Computed values

r2SCAN+rVV10 run on Ba2Ca4Bi3F2 (I4/mmm) finished: mean Bader charge (Ba) = 1.10 e, mean Bader charge (Ca) = 1.42 e, mean Bader charge (Bi) = -2.01 e, mean Bader charge (F) = -0.91 e